{"compound": "ferroelectric LiTaO3", "method": "PET-MAD-S 1.6 (machine-learned potential)", "unit cell volume (hexagonal axes, 30 atoms) [Å³]": 314.1}